r2SCAN meta-GGA gives Ir4W [I4/m] a cell volume V (Z = 2) of 145.6 Å³.

PET-OMat-S (machine-learned potential) predicts that AlTi2Si2Ge [C2] has a cell volume V of 182.2 Å³, a number of atoms in the cell of 12 and a volume per atom of 15.18 Å³.

r2SCAN meta-GGA gives Sn7Si5 [Pm] a cell volume V of 336.4 Å³ and a number of atoms in the cell of 12.

MS1 gives CsICl6 [R-3] a cell volume V (hexagonal axes) of 815.8 Å³ and a number of formula units Z of 3.

r2SCAN meta-GGA gives Sn6Cu3AuCo2 [P312] a cell volume V (12 atoms) of 223.1 Å³ and a volume per atom of 18.59 Å³.

HSE06 hybrid DFT predicts that Pb3SrNaB3N6 [R-3m] has a cell volume V (hexagonal axes, Z = 3) of 649.2 Å³.

DFT (PBEsol) predicts that Cd2HgZnTe4 [P1] has a cell volume V of 261.1 Å³, a number of atoms in the cell of 8 and a volume per atom of 32.63 Å³.

HSE06 hybrid DFT predicts that Pd6MoMg [P4/mmm] has a cell volume V of 119.4 Å³, a number of formula units Z of 1 and a volume per atom of 14.93 Å³.

r²SCAN+D3(BJ)-ATM gives GaAlMgO4 [Imma] a cell volume V (28 atoms) of 275.5 Å³.

r2SCAN meta-GGA gives Ba3Tb2O6 [P42/mnm] a cell volume V (44 atoms) of 832.5 Å³.

r2SCAN meta-GGA gives PdBa2Te [R-3m] a cell volume V (hexagonal axes) of 471.1 Å³ and a number of atoms in the cell of 12.

r2SCAN meta-GGA gives La2BiTe [Pmmm] a cell volume V of 142.4 Å³ and a number of formula units Z of 1.